Computed values

When Rb3NaPa2Te6 (C2/m) is calculated with r²SCAN+rVV10, the ΔE_hull is 0.0 meV per atom, the energy of cohesion is 3.95 eV/atom, the density is 5.42 g/cm^3 and the E_form (SOC) is -1.245 eV/atom.